[r²SCAN+rVV10] Pb₃SnTe₄ in P4/mmm, (001) facet, top layer SnTe, then PbTe, from the bulk band edges: VBM depth below vacuum = 4.45 eV
[r²SCAN] Ag₃Sn₄ in C2/m: real permittivity ε′ at 633 nm = -23, ε_2 at 633 nm = 20
[r²SCAN] monoclinic HfO₂ in P2₁/c, biaxially strained by -2% in the (010) plane: minimum optical phonon frequency ω_min at the Γ point (imaginary modes negative) = 137.2 cm⁻¹, average lattice thermal conductivity at 300 K = 15.85 W m⁻¹ K⁻¹, orientation-averaged phonon thermal conductivity at 300 K for isotopically pure material = 15.92 W m⁻¹ K⁻¹ [lab value: unstrained HfO2 (monoclinic, P21/c): thermal conductivity 1.14 W/(m K)]
[optB88-vdW] BiCuZn in F4̄3m: volume per atom = 21.0 Å³/atom
[r²SCAN] Au₂InY₃ in P4/mmm, (001) facet, top layer Y, then Au: electron work function = 3.25 eV
[anisotropic Eliashberg theory in r²SCAN] OTi₅ in C2/c: superconducting transition temperature from anisotropic Eliashberg theory in r2SCAN, including any correction for spin-orbit coupling = 1.0 K
[r²SCAN+rVV10] InSbCl6 in P3: formation energy from the elements = -1.23 eV per atom
[r²SCAN] Ca₂Li₄MgN₆Si₂ in C2/m, self-localized hole: E_trap = 0.39 eV, energy level above the valence band maximum = 1.23 eV, lattice distortion energy = 0.84 eV
[r²SCAN+rVV10 with HSE06 band edges] NaInSe₂(101̄4) with a cubic PbTiO₃(110) overlayer: valence band step from NaInSe₂ to PbTiO₃ = -0.683 eV, conduction band step from NaInSe₂ to PbTiO₃ = 0.242 eV
[r²SCAN] AlLi₄Sc₃Se₈ in R3̄m: conduction-band effective mass = 0.43 m_0
[r²SCAN] Sc2Ti2O7 in Fd-3m: conduction-band effective mass = 1.21 m_0
[PBEsol] KBa4O5 in Immm: computed electronic band gap = 0.00 eV
[r²SCAN+rVV10] AgHg₂Te₄Tl in I4̄2m: net spin moment = 0.00 μ_B/atom
[HSE06] Ca2PdAu3In2 in P3m1: computed electronic band gap = 0.00 eV
[r²SCAN] YIrGa3 in Pm-3m: Im ε_inter at ħω = 0.5 eV = 58, Im ε_inter at ħω = 0.75 eV = 37, Im ε_inter at ħω = 1 eV = 29, Im ε_inter at ħω = 1.25 eV = 23, Im ε_inter at ħω = 1.5 eV = 18, Im ε_inter at ħω = 2 eV = 19
[r²SCAN] In₃Ti₃Zr₂ in Immm: zirconium electric field gradient (V_zz) = 1.27 ×10²¹ V/m², EFG asymmetry (Zr) = 0.36, unsigned quadrupole coupling constant (QCC) of Zr = 5.40 MHz, highest ν_NQR(Zr) = 1.58 MHz
[r²SCAN with hybrid band edges] a-Mg₀.₈Si₀.₂O₀.₈₇N₀.₂₂/GaN (remark: a learned potential made the glass): VBO (barrier for holes) = 0.605 eV
[r²SCAN+rVV10] BrCuTe₂ in P2₁/c: area-normalized exfoliation energy = 21.1 meV Å⁻², exfoliation energy = 110 meV per atom, single-layer ionisation potential = 5.27 eV
[r²SCAN] CuGeF6 in P-1, at 300 K: grain-interior phonon thermal conductivity parallel to a at 100 nm grain size = 4.5 W m⁻¹ K⁻¹, b-axis lattice thermal conductivity of a single 100 nm grain = 3.4 W m⁻¹ K⁻¹, lattice contribution to the thermal conductivity along c within one grain of size 100 nm = 5.5 W m⁻¹ K⁻¹
[r²SCAN] La2In3Ge2 in C2/m (remark: metallic, and in good metals electrons carry most of the heat): bulk-to-shear modulus ratio = 1.64, longitudinal sound velocity v_L = 3.96 km/s, sound velocity v_T (shear mode) = 2.29 km/s, mean sound speed = 2.55 km/s, T_D = 257 K, minimum lattice thermal conductivity κ_min = 0.55 W m⁻¹ K⁻¹
[r²SCAN+rVV10] Cl₆Na₃Tm in R3̄ (remark: 4f levels left out): convex hull distance ΔE_hull = 12 meV per atom, volumetric mass density = 2.95 g/cm^3
[r²SCAN + SOC] Cs2RbBr3 in Immm: E_g (r2SCAN+SOC) = 4.81 eV
[r²SCAN] AlB2-type MnB2 in P6/mmm, (0001) surface, ending in half a plane of Mn over 2 B: surface energy = 2.09 J m⁻²
[PBEsol] Hg3Zn3SSe5 in P3m1, +2.4% biaxial strain in the (0001) plane: ΔE vs. the undeformed cell = 7.577 meV per atom, direction-averaged in-plane stress σ_ip (positive for tension) = 2.151 GPa